DFT results

Sr2Si3GeO10 in P-1, No. 2
functional: MACE-MPA-0 (machine-learned potential)
unit cell volume: 182.5 Å³
number of formula units Z: 1

CaPd2Al2 in I4/mmm
functional: r2SCAN meta-GGA
unit cell volume: 189.4 Å³
number of atoms in the cell: 10

intermetallic Ti2NiRh5 in Pbam, No. 55
functional: r2SCAN meta-GGA
unit cell volume: 216.8 Å³
number of formula units Z: 2

TaRhPt in Imm2
functional: r2SCAN meta-GGA
unit cell volume (Z = 2): 92.65 Å³

La2Ga3Ge4 in Cmce
functional: r2SCAN meta-GGA
unit cell volume (Z = 4): 764.3 Å³

silver bismuth selenide (AgBiSe2) in R3m, No. 160
functional: PET-MAD-S 1.6 (machine-learned potential)
unit cell volume (hexagonal axes): 374.3 Å³
number of atoms in the cell: 12
volume per atom: 31.19 Å³

HfNb3C2P2 in P3m1, No. 156
functional: AM05
unit cell volume (Z = 1): 109.3 Å³
volume per atom: 13.66 Å³

gallium aluminum nitride (Ga2AlN3) in Cm, No. 8
functional: MACE-MPA-0 (machine-learned potential)
unit cell volume (24 atoms): 272.6 Å³

Sr4Mn5As5 in Amm2
functional: DFT (PBE)
unit cell volume (Z = 4): 1295 Å³
volume per atom: 23.13 Å³

hafnium molybdenum boride (HfMoB4) in P6/mmm, No. 191
functional: r2SCAN meta-GGA
unit cell volume (Z = 1): 55.68 Å³

PbZn4S3Se2 in Imm2, No. 44
functional: r2SCAN meta-GGA
unit cell volume: 467.4 Å³
number of atoms in the cell: 20

AlB2-type LuB2 in P6/mmm, No. 191
functional: PET-MAD-S 1.6 (machine-learned potential)
unit cell volume (3 atoms): 33.08 Å³

GeSn2SiO8 in Pmmm, No. 47
functional: rigid-ion Morse (force field)
unit cell volume (12 atoms): 124.3 Å³

TiP2O6 in P-31c, No. 163
functional: r2SCAN+rVV10
unit cell volume (18 atoms): 229.3 Å³

CaTiO3 in R-3
functional: r2SCAN meta-GGA
unit cell volume (hexagonal axes): 363.0 Å³
number of formula units Z: 6
volume per atom: 12.10 Å³

intermetallic LaCo3Pd2 in Cmmm, No. 65
functional: DFT (PBEsol)
unit cell volume: 187.9 Å³
number of atoms in the cell: 12
volume per atom: 15.66 Å³

intermetallic Ti3NbAl2 in P-3m1, No. 164
functional: HSE06 hybrid DFT
unit cell volume (Z = 1): 98.42 Å³

tungsten nitride (W5N6) in P63/mcm, No. 193
functional: r2SCAN meta-GGA
unit cell volume (Z = 2): 232.1 Å³

β-Ge3N4 in P63/m, No. 176
functional: AM05
unit cell volume: 172.9 Å³
number of formula units Z: 2

GaAl3BP5 in R3m, No. 160
functional: r2SCAN meta-GGA
unit cell volume (hexagonal axes): 563.0 Å³
number of formula units Z: 3
volume per atom: 18.77 Å³

LaCd2SbO6 in R3, No. 146
functional: HSE06 hybrid DFT
unit cell volume (hexagonal axes): 405.6 Å³
number of atoms in the cell: 30

L10 NiFe in P4/mmm
functional: DFT-LDA
unit cell volume (2 atoms): 20.65 Å³
volume per atom: 10.33 Å³

intermetallic Zr2TiGa2 in P4/mbm, No. 127
functional: r2SCAN+D3(BJ)-ATM
unit cell volume: 187.9 Å³
number of formula units Z: 2

C6H12O14P2Zn in P-1, No. 2
functional: r2SCAN+rVV10
unit cell volume (35 atoms): 314.7 Å³
volume per atom: 8.990 Å³